| Compound | Symmetry | Method | Unit cell volume (Z = 2) [Å³] |
|---|---|---|---|
| V2Ni5Pd | I4/mmm | r2SCAN | 186.3 |